Sr2Zr3O8 (space group C2/m), Cl on O's site, site 4i at 0.4 0 0.55 by r2SCAN with HSE06 band edges (remark: further charges may be stable) → ZPL for capture of a valence-band hole (initial charge state 0) 4.71 eV, dFC (hole capture, initial charge state 0) 1.14 eV, average phonon energy for hole capture in charge state 0 61 meV, HR factor S, lower limit (h⁺ capture, charge state 0) 18.8, classical barrier for nonradiative hole capture in charge state 0 2.79 eV, Eem (radiative h⁺ capture, initial charge 0) 3.57 eV
AgAuO2 (space group P2_1/c, No. 14), Ni atom occupying an Ag lattice site by r2SCAN with HSE06 band edges → ZPL for capture of a valence-band hole (initial charge state 0) 0.97 eV, dFC (hole capture, initial charge state 0) 0.15 eV, average phonon energy for hole capture in charge state 0 32 meV, HR factor S, lower limit (h⁺ capture, charge state 0) 4.7, classical barrier for nonradiative hole capture in charge state 0 1.13 eV, Eem (radiative h⁺ capture, initial charge 0) 0.82 eV
baddeleyite (ZrO2), Mo interstitial by DD-RSH-CAM (remark: further charges may be stable) → ZPL for capture of a valence-band hole (initial charge state +2) 3.46 eV, dFC (hole capture, initial charge state +2) 1.19 eV, Eem (radiative h⁺ capture, initial charge +2) 2.27 eV, FWHM at room temperature of the luminescence from hole capture by a centre of charge +2 0.70 eV
Ba2SrWO6 (space group R-3, No. 148), Sr on the Ba site by r2SCAN with HSE06 band edges → E_ZPL (electron capture, initial charge +2) 3.38 eV
AgAlTeSe (space group I212121), F on Te's site by r2SCAN+rVV10 with HSE06 band edges → ZPL for capture of a valence-band hole (initial charge state -1) 1.10 eV, dFC (hole capture, initial charge state -1) 0.28 eV, average phonon energy for hole capture in charge state -1 28 meV, classical barrier for nonradiative hole capture in charge state -1 0.59 eV, Eem (radiative h⁺ capture, initial charge -1) 0.82 eV, FWHM at room temperature of the luminescence from hole capture by a centre of charge -1 0.30 eV
TiSn3O8 (space group Immm, No. 71), Al atom occupying a Ti lattice site by DD-RSH-CAM (remark: further charges may be stable) → E_ZPL (electron capture, initial charge 0) 3.28 eV, dFC (electron capture, initial charge state 0) 1.46 eV, average phonon energy for electron capture in charge state 0 53 meV, Huang–Rhys factor (lower bound) for electron capture in the 0 charge state 27.3, configuration-coordinate crossing-point barrier for electron capture by the 0 charge state 0.57 eV, emission peak energy for radiative electron capture in charge state 0 1.82 eV
Ge4SeS3 (space group P-1, No. 2), As atom occupying a Ge lattice site, Wyckoff position 2i (0.11, 0.25, 0.12) by r2SCAN+rVV10 with HSE06 band edges → E_ZPL (electron capture, initial charge 0) 0.82 eV, dFC (electron capture, initial charge state 0) 0.72 eV, average phonon energy for electron capture in charge state 0 12 meV, Huang–Rhys factor (lower bound) for electron capture in the 0 charge state 61.3, configuration-coordinate crossing-point barrier for electron capture by the 0 charge state 0.00 eV
BiIn2GaS6 (space group P21/m), V on Ga's site by r2SCAN+rVV10 with HSE06 band edges → E_ZPL (electron capture, initial charge +1) 1.63 eV, dFC (electron capture, initial charge state +1) 0.51 eV, average phonon energy for electron capture in charge state +1 34 meV, Huang–Rhys factor (lower bound) for electron capture in the +1 charge state 14.8, configuration-coordinate crossing-point barrier for electron capture by the +1 charge state 0.62 eV, emission peak energy for radiative electron capture in charge state +1 1.12 eV
Y(SeO3)F (space group P2_1/m, No. 11), C atom occupying an O lattice site, 2e site (0.08, 0.25, 0.48) by r2SCAN with HSE06 band edges (remark: further charges may be stable) → E_ZPL (electron capture, initial charge +1) 4.29 eV, dFC (electron capture, initial charge state +1) 1.13 eV, average phonon energy for electron capture in charge state +1 58 meV, Huang–Rhys factor (lower bound) for electron capture in the +1 charge state 19.5, configuration-coordinate crossing-point barrier for electron capture by the +1 charge state 2.21 eV, emission peak energy for radiative electron capture in charge state +1 3.16 eV
ScOCl (space group Pmmn, No. 59), S atom occupying a Cl lattice site by r2SCAN+rVV10 with HSE06 band edges → E_ZPL (electron capture, initial charge 0) 3.29 eV, dFC (electron capture, initial charge state 0) 0.92 eV, average phonon energy for electron capture in charge state 0 47 meV, Huang–Rhys factor (lower bound) for electron capture in the 0 charge state 19.4, configuration-coordinate crossing-point barrier for electron capture by the 0 charge state 1.53 eV, emission peak energy for radiative electron capture in charge state 0 2.37 eV
M-LiTa3O8, F atom occupying an O lattice site, 8f site, fractional coordinates 0.15, 0.05, 0.06 by r2SCAN with HSE06 band edges (remark: further charges may be stable) → ZPL for capture of a valence-band hole (initial charge state 0) 4.61 eV, dFC (hole capture, initial charge state 0) 1.07 eV, average phonon energy for hole capture in charge state 0 72 meV, HR factor S, lower limit (h⁺ capture, charge state 0) 14.8, classical barrier for nonradiative hole capture in charge state 0 2.95 eV, Eem (radiative h⁺ capture, initial charge 0) 3.55 eV
BaHfSi3O9 (space group P-6c2, No. 188), N atom occupying an O lattice site, Wyckoff position 6k (0.42, 0.28, 0.25) by r2SCAN with HSE06 band edges (remark: further charges may be stable) → E_ZPL (electron capture, initial charge 0) 3.90 eV, dFC (electron capture, initial charge state 0) 1.40 eV, average phonon energy for electron capture in charge state 0 85 meV, configuration-coordinate crossing-point barrier for electron capture by the 0 charge state 1.11 eV, emission peak energy for radiative electron capture in charge state 0 2.50 eV, PL band width W(300 K) for electron capture by the 0 state 0.84 eV
RbYO2 (space group R-3m, No. 166), O interstitial by r2SCAN with HSE06 band edges (remark: further charges may be stable) → ZPL for capture of a valence-band hole (initial charge state -2) 3.23 eV, dFC (hole capture, initial charge state -2) 1.34 eV, average phonon energy for hole capture in charge state -2 38 meV, HR factor S, lower limit (h⁺ capture, charge state -2) 35.1, Eem (radiative h⁺ capture, initial charge -2) 1.89 eV
Ba2MgC6O6N6 (space group R-3, No. 148), Li atom occupying a Mg lattice site by r2SCAN with HSE06 band edges (remark: further charges may be stable) → E_ZPL (electron capture, initial charge 0) 4.79 eV, dFC (electron capture, initial charge state 0) 1.06 eV, average phonon energy for electron capture in charge state 0 118 meV, configuration-coordinate crossing-point barrier for electron capture by the 0 charge state 3.29 eV, emission peak energy for radiative electron capture in charge state 0 3.73 eV, PL band width W(300 K) for electron capture by the 0 state 0.84 eV
3R-WSe2, vacant W site by r2SCAN+rVV10 with HSE06 band edges (remark: further charges may be stable) → ZPL for capture of a valence-band hole (initial charge state -2) 0.89 eV, dFC (hole capture, initial charge state -2) 0.07 eV, Eem (radiative h⁺ capture, initial charge -2) 0.82 eV, FWHM at room temperature of the luminescence from hole capture by a centre of charge -2 0.14 eV
YScO3 (space group Ibca), Zr on Y's site, site 8e at 0 0.25 0.04 by DFT-HSE06 → ZPL for capture of a valence-band hole (initial charge state 0) 5.06 eV, dFC (hole capture, initial charge state 0) 1.32 eV, average phonon energy for hole capture in charge state 0 57 meV, HR factor S, lower limit (h⁺ capture, charge state 0) 23.4, classical barrier for nonradiative hole capture in charge state 0 2.64 eV, Eem (radiative h⁺ capture, initial charge 0) 3.74 eV
Ag2Zn3F8 (space group C2/m, No. 12), vacant F site, Wyckoff 8j, x = 0.1, y = 0.22, z = 0.19 by r2SCAN with HSE06 band edges → ZPL for capture of a valence-band hole (initial charge state -1) 2.37 eV, dFC (hole capture, initial charge state -1) 1.33 eV, classical barrier for nonradiative hole capture in charge state -1 0.21 eV, FWHM at room temperature of the luminescence from hole capture by a centre of charge -1 0.64 eV
hexagonal perovskite BaNiO3, Ba on the Ni site by r2SCAN with HSE06 band edges (remark: further charges may be stable) → E_ZPL (electron capture, initial charge +2) 1.71 eV, dFC (electron capture, initial charge state +2) 0.81 eV, average phonon energy for electron capture in charge state +2 56 meV, configuration-coordinate crossing-point barrier for electron capture by the +2 charge state 0.25 eV, emission peak energy for radiative electron capture in charge state +2 0.91 eV, PL band width W(300 K) for electron capture by the +2 state 0.56 eV
orthorhombic perovskite LaGaO3, La on the Ga site by r2SCAN with HSE06 band edges → E_ZPL (electron capture, initial charge +1) 4.47 eV, dFC (electron capture, initial charge state +1) 1.40 eV, average phonon energy for electron capture in charge state +1 57 meV, Huang–Rhys factor (lower bound) for electron capture in the +1 charge state 24.7, configuration-coordinate crossing-point barrier for electron capture by the +1 charge state 1.67 eV, emission peak energy for radiative electron capture in charge state +1 3.06 eV
ZnO, Co atom occupying a Zn lattice site by r2SCAN with HSE06 band edges (remark: further charges may be stable) → ZPL for capture of a valence-band hole (initial charge state 0) 1.44 eV
SrCa(CO3)2 (space group Pmc2_1, No. 26), Li atom occupying a Ca lattice site by r2SCAN with HSE06 band edges (remark: further charges may be stable) → E_ZPL (electron capture, initial charge 0) 4.95 eV, dFC (electron capture, initial charge state 0) 1.22 eV, average phonon energy for electron capture in charge state 0 70 meV, Huang–Rhys factor (lower bound) for electron capture in the 0 charge state 17.6, configuration-coordinate crossing-point barrier for electron capture by the 0 charge state 2.83 eV, emission peak energy for radiative electron capture in charge state 0 3.72 eV
NaPO3NH3 (space group P6_3, No. 173), vacant O site by r2SCAN with HSE06 band edges (remark: further charges may be stable) → E_ZPL (electron capture, initial charge +1) 4.74 eV, dFC (electron capture, initial charge state +1) 1.62 eV, average phonon energy for electron capture in charge state +1 109 meV, Huang–Rhys factor (lower bound) for electron capture in the +1 charge state 14.8, configuration-coordinate crossing-point barrier for electron capture by the +1 charge state 1.51 eV, emission peak energy for radiative electron capture in charge state +1 3.12 eV
Si2ON2 (space group Cmc21), Ni on Si's site by r2SCAN with HSE06 band edges (remark: further charges may be stable) → ZPL for capture of a valence-band hole (initial charge state -2) 3.77 eV, dFC (hole capture, initial charge state -2) 0.81 eV, average phonon energy for hole capture in charge state -2 88 meV, HR factor S, lower limit (h⁺ capture, charge state -2) 9.1, classical barrier for nonradiative hole capture in charge state -2 2.72 eV, Eem (radiative h⁺ capture, initial charge -2) 2.96 eV
HfTiO4 (space group P-1, No. 2), Nb atom occupying a Hf lattice site by DD-RSH-CAM → ZPL for capture of a valence-band hole (initial charge state 0) 4.16 eV, dFC (hole capture, initial charge state 0) 0.95 eV, average phonon energy for hole capture in charge state 0 81 meV, HR factor S, lower limit (h⁺ capture, charge state 0) 11.7, classical barrier for nonradiative hole capture in charge state 0 2.71 eV, Eem (radiative h⁺ capture, initial charge 0) 3.21 eV
YAG (Y3Al5O12) (space group Ia-3d), interstitial Al by r2SCAN with HSE06 band edges (remark: further charges may be stable) → ZPL for capture of a valence-band hole (initial charge state +2) 5.07 eV, dFC (hole capture, initial charge state +2) 2.14 eV, average phonon energy for hole capture in charge state +2 57 meV, HR factor S, lower limit (h⁺ capture, charge state +2) 37.8, classical barrier for nonradiative hole capture in charge state +2 1.00 eV, Eem (radiative h⁺ capture, initial charge +2) 2.93 eV
Mg2Cd2Te3Se (space group C2, No. 5), vacant Mg site by r2SCAN+rVV10 with HSE06 band edges (remark: further charges may be stable) → E_ZPL (electron capture, initial charge -1) 1.10 eV, dFC (electron capture, initial charge state -1) 0.41 eV, average phonon energy for electron capture in charge state -1 16 meV, Huang–Rhys factor (lower bound) for electron capture in the -1 charge state 26.0, configuration-coordinate crossing-point barrier for electron capture by the -1 charge state 0.29 eV, emission peak energy for radiative electron capture in charge state -1 0.69 eV
SnB2O3F2 (space group P31m), Sn vacancy by r2SCAN+rVV10 with HSE06 band edges (remark: further charges may be stable) → E_ZPL (electron capture, initial charge -1) 4.65 eV, dFC (electron capture, initial charge state -1) 1.63 eV, average phonon energy for electron capture in charge state -1 109 meV, configuration-coordinate crossing-point barrier for electron capture by the -1 charge state 1.40 eV, emission peak energy for radiative electron capture in charge state -1 3.02 eV, PL band width W(300 K) for electron capture by the -1 state 1.01 eV
SrSn(PO4)2 (space group C2/c, No. 15), O interstitial by r2SCAN with HSE06 band edges → ZPL for capture of a valence-band hole (initial charge state -1) 3.40 eV, dFC (hole capture, initial charge state -1) 2.47 eV, Eem (radiative h⁺ capture, initial charge -1) 0.93 eV, FWHM at room temperature of the luminescence from hole capture by a centre of charge -1 0.91 eV
chalcopyrite ZnSnP2, vacant Zn site by r2SCAN with HSE06 band edges (remark: further charges may be stable) → ZPL for capture of a valence-band hole (initial charge state -1) 1.03 eV, dFC (hole capture, initial charge state -1) 0.68 eV
molybdenite (MoS2) (space group P6_3/mmc, No. 194), Ag atom occupying a Mo lattice site by r2SCAN+rVV10 with HSE06 band edges → E_ZPL (electron capture, initial charge 0) 0.85 eV, dFC (electron capture, initial charge state 0) 0.05 eV, emission peak energy for radiative electron capture in charge state 0 0.80 eV, PL band width W(300 K) for electron capture by the 0 state 0.12 eV
CaAg2SiSe4 (space group I222, No. 23), P atom occupying a Si lattice site by r2SCAN+rVV10 with HSE06 band edges → E_ZPL (electron capture, initial charge +1) 0.53 eV, dFC (electron capture, initial charge state +1) 0.49 eV, average phonon energy for electron capture in charge state +1 18 meV, Huang–Rhys factor (lower bound) for electron capture in the +1 charge state 26.7, configuration-coordinate crossing-point barrier for electron capture by the +1 charge state 0.00 eV
Ge3Si13 (space group P1, No. 1), vacant Si site, 1a site at (0.5, 0.56, 0.81) by r2SCAN with HSE06 band edges (remark: further charges may be stable) → ZPL for capture of a valence-band hole (initial charge state -1) 0.70 eV, dFC (hole capture, initial charge state -1) 0.23 eV, average phonon energy for hole capture in charge state -1 19 meV, HR factor S, lower limit (h⁺ capture, charge state -1) 11.7, classical barrier for nonradiative hole capture in charge state -1 0.25 eV, Eem (radiative h⁺ capture, initial charge -1) 0.47 eV